r2SCAN+rVV10 predicts that La6Si2SbTe3 (C2/m) has a ρλ along the worst axis of 59.3 ×10⁻¹⁶ Ω m².
r2SCAN+rVV10 predicts that Rb2Sm2ZrSe6 (C2/m) (remark: 4f levels left out) has an E_above_hull of 13 meV/atom and a mass per unit volume of 4.87 g/cc.
DFT-r2SCAN predicts that CdIn2S2Se2 (C2) has a V/N of 27.8 Å³ per atom.
r2SCAN+rVV10 gives amorphous Se0.56Sb0.27Ge0.17 (remark: a learned potential made the glass) a specific heat capacity in the harmonic approximation at 100 K of 0.206 J/(g K), a specific heat capacity in the harmonic approximation at 150 K of 0.239 J/(g K), a specific heat capacity in the harmonic approximation at 200 K of 0.255 J/(g K), a specific heat capacity in the harmonic approximation at 250 K of 0.263 J/(g K), a specific heat capacity in the harmonic approximation at 300 K of 0.267 J/(g K) and a specific heat capacity in the harmonic approximation at 400 K of 0.272 J/(g K).
DFT-r2SCAN predicts that Ag3SCl (P2_1) has a principal EFG component Vzz at the S site of 3.40 ×10²¹ V/m², a ηQ(S) of 0.54, a S quadrupolar coupling constant CQ (absolute value) of 5.71 MHz, a highest zero-field quadrupole resonance frequency of the S nuclei of 2.99 MHz, a principal EFG component Vzz at the Cl site of 5.91 ×10²¹ V/m² and a ηQ(Cl) of 0.65.
DFT-r2SCAN gives AlSb a B0 of 56 GPa. In the lab, it shows a bulk modulus of 59.2 GPa.
r2SCAN+rVV10 gives Zr (0001)/Ti2N (110) a separation work of 3.62 J m⁻², a work of adhesion (capped at twice the metal surface energy) of 3.62 J m⁻², a Young–Dupré contact angle of 31 degrees and an interfacial separation of 1.77 Å.
DFT-r2SCAN gives Ti2VS4 (C2/m) a Ti-3d N(EF) per eV per Ti atom of 0.80, a V-3d N(EF) per eV per V atom of 0.25 and a S-3p N(EF) per eV per S atom of 0.063.